We ran r2SCAN meta-GGA on LiO2 (Pbca) and found that its O quadrupolar coupling magnitude is 15.6 MHz and its highest O NQR frequency is 4.24 MHz.
We ran r²SCAN + spin-orbit coupling on electrons in Nb2PdSe2S4 (C2/m) (remark: The undoped crystal's own electrons and holes change the coefficient by 10 μV/K or more up to 10²¹ per cm³ at 300 K, up to 10²¹ at 600 K and up to 10²¹ at 900 K, and the second set's often at heavier doping and lower temperature too. Those values hang on the overlap, and on giving electrons and holes the same relaxation time. r2SCAN can close a real gap) and found that its maximum PF/τ at room temperature is 0.36 ×10¹⁰ W/(m K² s), its maximum PF/τ at 600 K is 1.5 ×10¹⁰ W/(m K² s) and its maximum PF/τ at 900 K is 2.3 ×10¹⁰ W/(m K² s).
We ran r2SCAN meta-GGA on Ca2AuSn (Amm2) and found that its 5d-projected electron count per Au site in the occupied bands is 9.8, its occupied Au 5d band centre relative to EF is -4.30 eV, its 5s-projected electron count per Sn site in the occupied bands is 1.7, its occupied Sn 5s band centre relative to EF is -7.04 eV, its 5p-projected electron count per Sn site in the occupied bands is 3.9 and its occupied Sn 5p band centre relative to EF is -1.67 eV.
We ran r2SCAN meta-GGA on Gd3NCl6 (P-1) and found that its formation energy from the elements is -2.50 eV per atom.
We ran r²SCAN shifted to the HSE06 gap on cubic struvite analogue CsMgAsO4·6H2O and found that its direct absorption onset at α = 10 μm⁻¹ is 7.41 eV, its absorption coefficient at 589 nm from direct transitions is 0.00 per μm and its ideal solar cell efficiency for a 0.5 μm thick absorber with direct absorption only is 0.0 %.
When Hf3Ti2In4 (C2/m) is calculated with r2SCAN meta-GGA, the product of resistivity and electron mean free path along the least favourable axis is 46.5 ×10⁻¹⁶ Ω m².
When a neutral S vacancy in GeNb3S6 (P63/mcm) (S-rich) is calculated with r2SCAN meta-GGA, the ΔEf without atomic relaxation is 3.73 eV and the change in total magnetic moment is 0.0 Bohr magnetons.
When AgAsO3 (R-3) is calculated with a search for surface states (r²SCAN+rVV10) (remark: may differ on a face or cut of like energy), the surface band gap (semilocal DFT) is 0.97 eV.
We ran r²SCAN+rVV10 on InGeTe3 (P2_1/m) and found that its mean In Bader volume is 23.9 Å3, its mean Ge Bader volume is 18.6 Å3 and its mean Te Bader volume is 37.3 Å3.
We ran r2SCAN meta-GGA on PON (I212121) and found that its maximum thickness-shear electromechanical coupling coefficient k² is 2.4 %, its maximum e31,f is 0.42 C/m² and its largest energy harvesting figure of merit e31,f²/ε is 3.2 GPa.
We ran r2SCAN meta-GGA on Ca5MgZn4 (P4/mmm) and found that its cell volume per atom is 25.7 A^3/atom.
When Y3Ni7Pd2 (R-3m) is calculated with r2SCAN meta-GGA, the mean-field ordering temperature is 96 K, the paramagnetic Curie temperature θp is 94 K and the total magnon bandwidth W_mag is 362 meV.
When Sc3Cu3SeS5 (P31m) is calculated with r2SCAN meta-GGA, the cell volume per atom is 18.6 A^3/atom.
We ran r²SCAN+rVV10 on RbKFe2P2 (P4mm) and found that its mass density is 3.03 g/cc.
We ran SCAN+rVV10 on the IrCo4(101) surface (I4/m) (film thickness 8.9 Å) and found that its calculated band gap Eg is 0.00 eV.
We ran r²SCAN+D3(BJ) on an atomically thin sheet of BiSeBr (P3m1) (thickness 1 layer) and found that its energy of cleavage is 0.24 J/m2.